Simulation summary

Zn6Au5Sc (Immm, orthorhombic) | r2SCAN meta-GGA | ρλ product along the least favorable axis: 20.7 ×10⁻¹⁶ Ω m²
InSbTe3 (Pnma, orthorhombic), isolated sheet, 4 layers | rVV10 | energy of cleavage: 0.3 J/m²
Be2ZnTe3 (Cc, monoclinic) | r2SCAN meta-GGA | distance to the convex hull: 10 meV atom⁻¹ | cohesive energy per atom: 3.14 eV per atom | ρ: 5.27 g/cc | formation energy with SOC: -0.479 eV per atom
amorphous Si55Al36Zr9 oxide | r2SCAN+rVV10 (remark: a learned potential made the glass; this method failed its lab check; its conductivities tend to be low) | thermal conductivity (Allen-Feldman, 600 K): 1.06 W/(m K)
Ga2Mg7 (P-31m, trigonal) | r2SCAN meta-GGA | Ga-4s N(EF) per eV per Ga atom: 0.077 | Ga-4p N(EF) per eV per Ga atom: 0.42
GaZnCuPd (F-43m, cubic) | r2SCAN meta-GGA | Re(ε) at 633 nm: -9.3 | ε2 at 633 nm: 1.6
SnPd2AgAu2 (P-4m2, tetragonal) | DFT (PBEsol) (remark: without LO-TO splitting) | ω_max(Γ): 196 1/cm
jokokuite (MnSO4·5H2O) | r2SCAN+U+rVV10 | pressure coefficient of the band gap dE_g/dP: -11.1 meV/GPa | calculated volumetric deformation potential of the energy gap: 0.40 eV | calculated direct-gap volume deformation potential aV: 0.41 eV | volume dependence of the magnetic moment, ∂ln m/∂ln V: 0.00 | hydrostatic bulk modulus: 36.6 GPa
Cu4Sc2YSi4 (Immm, orthorhombic) | r2SCAN meta-GGA | Re(ε) at 633 nm: 9.4 | ε2 at 633 nm: 21
Al4Ga4La3 (Immm, orthorhombic) | r2SCAN meta-GGA | elastic stiffness constant C11: 102 GPa | elastic stiffness constant C12: 44.0 GPa | elastic stiffness constant C13: 46.0 GPa | elastic stiffness constant C22: 150 GPa | elastic stiffness constant C23: 44.1 GPa | elastic stiffness constant C33: 152 GPa
gamma-PbGe4O9, electron carriers | r2SCAN + SOC | thermopower at 900 K for a doping level of 1e+18 cm⁻³: -758 μV/K | thermopower at 900 K for a doping level of 1e+19 cm⁻³: -560 μV/K | thermopower at 900 K for a doping level of 1e+20 cm⁻³: -361 μV/K | thermopower at 900 K for a doping level of 1e+21 cm⁻³: -162 μV/K
Ru3Mg2La5 (I213, cubic) | r2SCAN meta-GGA | B0: 56 GPa
Na3H2F (P-3m1, trigonal) | r2SCAN meta-GGA | formation energy from the elements: -1.2 eV per atom
Pb2Si5C5Sn2 (R3m, rhombohedral), on the lattice of Ge2Si5C5Sn2 | rMS-RPBEl | mean density of states in a window of roughly ±0.4 eV centred on EF: 0.236 states/eV per atom
Mo8W3Nb (Cmmm, orthorhombic) | SCAN+rVV10 | mean density of states in a window of roughly ±0.4 eV centred on EF: 0.526 states/eV per atom
KTb(C2O4)(SO4)·H2O (P21/c, monoclinic) | r2SCAN+rVV10 | average Bader volume of K: 19.6 Å^3 | average Bader volume of Tb: 13.2 Å^3 | average Bader volume of H: 1.6 Å^3 | average Bader volume of C: 4.2 Å^3 | average Bader volume of S: 3.5 Å^3 | average Bader volume of O: 15.1 Å^3